DFT results

Sr-Rh-Pt compound Sr₆RhPt₂ [P3̄1m]
functional: r²SCAN
permittivity at 633 nm (ε1): -2.9
permittivity at 633 nm (ε2): 8.7

Mn-Fe-Zn compound MnFe₂Zn [P4/mmm]
functional: r²SCAN
net magnetic moment: 2.22 μB/atom

Hf2WSn3 [R-3m]
functional: GGA-PBEsol
bulk modulus: 133 GPa

Ag3SbTe4 [Pmn21]
functional: r2SCAN+rVV10
states at the Fermi level: 0.029 per eV per atom

Mg-In-Al compound Mg₇In₂Al₂ [C2/m]
functional: r²SCAN
unscreened plasma energy of free electrons: 6.11 eV
least unscreened plasma energy over polarisations: 5.64 eV
lowest plasmon: 11.74 eV
plasmonic quality −ε1/ε2 at 633 nm: 2.1
sunlight absorbed by an opaque piece: 14 %
daylight through a 10 nm film: 17 %

Ca-Pd-Ga compound Ca₃Pd₃Ga₈ [C2/m]
functional: r²SCAN
unscreened plasma energy of free electrons: 3.59 eV
least unscreened plasma energy over polarisations: 2.60 eV
lowest plasmon: 13.45 eV
plasmonic quality −ε1/ε2 at 633 nm: 0.28
sunlight absorbed by an opaque piece: 36 %
daylight through a 10 nm film: 20 %

Li3AuHg2In3 [P-62m]
functional: r²SCAN
states at the Fermi level per eV per atom of its element (Au 5d): 0.094
states at the Fermi level per eV per atom of its element (Hg 5d): 0.020
states at the Fermi level per eV per atom of its element (In 5s): 0.084
states at the Fermi level per eV per atom of its element (In 5p): 0.64

BaAl4O7 [Pnma], self-trapped electron
functional: r²SCAN
remark: no self-trapped carrier was found
trapping energy: 0.00 eV